Computed values

compound & symmetry & functional & remark & result \\
\hline
Ba$_5$(BO$_3$)$_3$(CN) & C222$_1$, #20 & r²SCAN & signs depend on the cell's orientation & electrons' part of the Pockels coefficient (r63) -0.21 pm/V; electrons' part of the Pockels coefficient (r52) -0.22 pm/V; electrons' part of the Pockels coefficient (r41) -0.22 pm/V \\
SrLaAl$_3$O$_7$ & Cmm2, #35 & r²SCAN & signs depend on the cell's orientation & electrons' part of the Pockels coefficient (r51) -0.07 pm/V; electrons' part of the Pockels coefficient (r23) 0.06 pm/V; electrons' part of the Pockels coefficient (r33) 0.03 pm/V; electrons' part of the Pockels coefficient (r42) 0.06 pm/V; electrons' part of the Pockels coefficient (r13) -0.07 pm/V \\
Na$_3$Sr$_3$GaP$_4$ & P6$_3$mc, #186 & r²SCAN and r²SCAN+rVV10 & signs depend on the cell's orientation & electrons' part of the Pockels coefficient (r33) -1.62 pm/V; electrons' part of the Pockels coefficient (r13) 1.24 pm/V; electrons' part of the Pockels coefficient (r51) 1.14 pm/V \\
KTbP$_4$O$_{12}$ & P2$_1$, #4 & r²SCAN & signs depend on the cell's orientation & electrons' part of the Pockels coefficient (r43) -0.14 pm/V; electrons' part of the Pockels coefficient (r32) -0.14 pm/V; electrons' part of the Pockels coefficient (r22) 0.17 pm/V; electrons' part of the Pockels coefficient (r41) 0.05 pm/V; electrons' part of the Pockels coefficient (r12) -0.06 pm/V; electrons' part of the Pockels coefficient (r52) 0.05 pm/V \\
Cu$_3$NbTeSe$_3$ & R3m, #160 & r²SCAN & signs depend on the cell's orientation & electrons' part of the Pockels coefficient (r33) -1.48 pm/V; electrons' part of the Pockels coefficient (r13) 1.00 pm/V; electrons' part of the Pockels coefficient (r51) 0.97 pm/V; electrons' part of the Pockels coefficient (r22) 0.40 pm/V \\
Cd4Se3S & Pmn21 & r²SCAN and r²SCAN+rVV10 & signs depend on the cell's orientation & electrons' part of the Pockels coefficient (r33) 2.62 pm/V; electrons' part of the Pockels coefficient (r23) -1.26 pm/V; electrons' part of the Pockels coefficient (r13) -1.25 pm/V; electrons' part of the Pockels coefficient (r51) -1.23 pm/V; electrons' part of the Pockels coefficient (r42) -1.24 pm/V \\